Calculated properties

With r2SCAN+rVV10, we obtain for MnMg2Te3 (Cc, no. 9) a formation energy relative to the convex hull of 16 meV/atom, a cohesive energy (E_coh) of 3.29 eV per atom, a ρ of 4.13 g/cm3 and a heat of formation with spin-orbit effects included of -0.850 eV per atom.
Measurements on Pt3Cr (Pm-3m) find an ordered moment of 2.22 μB (for Cr, 300 K, ordered alloy). With DFT-HSE06, we obtain for L12 Pt3Cr (Pm-3m, no. 221) a C44 of 68.43 GPa, a largest on-site spin moment of 3.483 μ_B, a νH of 0.409, an isotropic aggregate VP of 3.825 km/s, a polycrystalline shear wave velocity of 1.499 km/s and an elastic Debye temperature θD of 206.0 K.
With r2SCAN+rVV10 with HSE06 band edges, we obtain for the BaBiO3(20-1) [C2/m]/NiBr2(0001) [R-3m] heterojunction a VBO (BaBiO3 relative to NiBr2) of 2.09 eV and a CBO (BaBiO3 relative to NiBr2) of -0.60 eV.
Calculations on Ru2NaP2 (I4/mmm, no. 139) with DFT-r2SCAN yield a ruthenium 4d occupation number per atom of 7.5, a mean energy of the filled ruthenium 4d states measured from the Fermi level of -2.97 eV, a phosphorus 3p occupation number per atom of 3.4 and a mean energy of the filled phosphorus 3p states measured from the Fermi level of -4.96 eV.
With HSE06 + spin-orbit coupling, we obtain for silver(I) arsenate (R3c, no. 161) a thermopower S (undoped, T = 900 K) of -662 μV K⁻¹.
With r2SCAN + spin-orbit coupling, we obtain for electrons in Hg2SnSiAs4 (I-4) (remark: The undoped crystal's own electrons and holes change the coefficient by 10 μV/K or more up to 10¹⁸ per cm³ at 300 K, up to 10¹⁸ at 600 K and up to 10¹⁹ at 900 K, and the second set's often at heavier doping and lower temperature too. Those values hang on the gap, and on giving electrons and holes the same relaxation time. r2SCAN usually makes a gap too narrow) a Seebeck coefficient α for a doping density of 1e+18/cm³ at 300 K of -78 μV K⁻¹ and a Seebeck coefficient α for a doping density of 1e+19/cm³ at 300 K of -39 μV K⁻¹.
With DFT-r2SCAN, we obtain for Fe3V2Si (P6_3/mmc, no. 194) a real part of the relative permittivity at 633 nm of 2.9 and an optical dielectric constant (imaginary part, 633 nm) of 27.
Calculations on Bi2YNa3Se6 (C2/m, no. 12) with r2SCAN+rVV10 yield an EFG Vzz (Y) of 0.53 ×10²¹ V/m², an asymmetry parameter of the electric field gradient at Y of 0.35, an EFG Vzz (Bi) of -1.20 ×10²¹ V/m², an asymmetry parameter of the electric field gradient at Bi of 0.09, an unsigned quadrupole coupling constant (QCC) of Bi of 12.2 MHz and a highest NQR transition frequency for Bi of 2.04 MHz.
With WC, we obtain for HfPt2 (I4/mmm) a DOS near EF (about ±0.2 eV) of 0.572 states/eV per atom and a mean Fermi speed of 4.117 10⁵ m/s.
With DD-RSH-CAM, we obtain for Ir on Zr's site in ZrO2 (P42/nmc) an acceptor ionization energy (0/-) of 3.63 eV, an E_CBM - E(0/-) of 3.03 eV, an E(-/3-) - E_VBM of 4.24 eV and an E_CBM - E(-/3-) of 2.42 eV.
Calculations on SnBeSb2 (I-42d, no. 122) with r2SCAN+rVV10 shifted to the HSE06 gap yield a computed E_onset − Eg of 1.06 eV, a photon energy at which the direct absorption coefficient reaches 10 μm⁻¹ of 1.94 eV, a direct absorption coefficient at 589 nm of 22 per μm and an ideal solar conversion efficiency of a 0.5 micron thick PV cell without phonon-assisted absorption of 6.5 %.
With DFT-r2SCAN, we obtain for SrCoSn2 (Cmcm) a partial DOS of Sr 4d states at EF per eV and Sr atom of 0.24, a partial DOS of Co 3d states at EF per eV and Co atom of 0.94, a partial DOS of Sn 5s states at EF per eV and Sn atom of 0.031 and a partial DOS of Sn 5p states at EF per eV and Sn atom of 0.26.
Calculations on Al4CoSc (Pmma, no. 51) with DFT-r2SCAN yield an unsigned quadrupole coupling constant (QCC) of Co of 25.8 MHz and a highest NQR transition frequency for Co of 5.52 MHz.
Calculations on Ni3ZrGe2 (P6_3/mmc, no. 194) with PBEsol+DMFT yield a largest lasting magnetic moment of any d shell in the paramagnetic regime of 0.074 μ_B, a highest instantaneous on-site magnetic moment of the d electrons of 1.009 μ_B and a mass enhancement factor of 1.215.
Calculations on CsPtS2O8 (P-1, no. 2) (at 300 K) with DFT-r2SCAN yield a cubic anharmonicity of the forces at classical thermal amplitudes as a percentage of the harmonic term of 14.
With DFT-r2SCAN, we obtain for a self-trapped electron in Na5Nd4Si4O16F (I-4) (remark: no self-trapped carrier was found) a polaron binding energy of 0.00 eV.
With r2SCAN with HSE06 band edges, we obtain for a H interstitial defect (H(i)) in Al2SnB2O6F2 (I4_1/amd, no. 141) (in the growth that favours it most) an energy of defect formation with the Fermi level at the gap centre of 1.98 eV.
Calculations on SnHfLi4Na4O8 (P-1, no. 2) with DFT-r2SCAN yield a ρ of 4.267 g/cm3, a mean distance to the closest neighbouring atom of 2.036 Å, a lattice parameter a of 5.693 Å, a length of lattice vector b of 6.335 Å, a unit-cell parameter c of 6.369 Å and a mean interatomic distance between hafnium and its 6 nearest neighbouring atoms of 2.104 Å.
Calculations on melt-quenched amorphous Si26.9Ca11.3B5.2O23.8N32.8 with r2SCAN+rVV10 (remark: a learned potential made the glass) yield an average bond length of 1.952 Å and an energy of formation from the elements of -1.926 eV per atom.
Calculations on Ca2SrP2 (P-3m1, no. 164) with r2SCAN+rVV10 yield a valence-band hole effective mass within the ab plane of 3.1 m0 and a c-axis hole effective mass of 0.53 m0.
Calculations on V2Ag2O7 (C2/m, no. 12) with r2SCAN and HSE06 yield a ν of the strongest IR band of 785 cm⁻¹, an integrated intensity of the strongest infrared absorption band of 7385 km/mol, a sum of infrared (IR) band intensities of 17810 km/mol and a maximum polar LO phonon wavenumber of 989 cm⁻¹.
With DFT-r2SCAN, we obtain for Mg2ScTaO6 (R3) a valence-band hole effective mass within the ab plane of 2.6 m0 and a c-axis hole effective mass of 2.9 m0.
With DFT-r2SCAN, we obtain for AlGa2PAs2 (I-4m2) an atomic volume of 22 Å³/atom.
With rVV10, we obtain for a 2D slab of GaInSeTe (P6_3mc, no. 186) (1 layer) an E_form of -0.3 eV per atom.
With r2SCAN+rVV10, we obtain for AuSr8Sb5 (I-4, no. 82) a CBM effective mass of 2.70 m0.
With DFT-r2SCAN, we obtain for Ba5Zn2B4O12F2 (C2/c, no. 15) a ratio of bulk modulus to shear modulus of 2.60, a longitudinal sound velocity of 4.59 km/s, a shear sound velocity of 2.31 km/s, a Debye velocity of 2.59 km/s, a θD of 317 K and a minimum phonon thermal conductivity of 0.86 W/m·K.
Calculations on a neutral native Al interstitial (Al(i)) in Al8NiY2 (P4/mmm, no. 123) (33-atom cell, from the pure elements) with DFT-r2SCAN yield an E_f of 1.4 eV.
Calculations on ThK2Sb2O6 (P-3m1, no. 164) with r2SCAN+rVV10 yield a valence-band hole effective mass within the ab plane of 3.4 m0 and a c-axis hole effective mass of 1.7 m0.
Calculations on amorphous Hf52Al48 oxynitride with 50% N with r2SCAN+rVV10 (remark: a learned potential made the glass) yield a Cahill–Pohl κ_min at 300 K of 1.1 W/m·K, a high-temperature minimum thermal conductivity (Cahill model) of 1.2 W/m·K, a longitudinal sound velocity vl of 5.54 km/s and a transverse acoustic velocity of 2.95 km/s.
Calculations on SiCO4 (Pmn21) with r2SCAN+rVV10 yield a ρ of 2.01 g/cm3, an energy above the convex hull of competing phases of 32 meV/atom and a cohesive energy (E_coh) of 6.17 eV per atom.
Calculations on Ag2ErHoSe4 (Cmm2, no. 35) with DFT-r2SCAN yield an atomic volume of 24 Å³/atom.
Calculations on Ag2Sb (Fm-3m) with BEEF-vdW yield a lowest zone-centre optic mode frequency (negative when imaginary) of 77.27 cm⁻¹.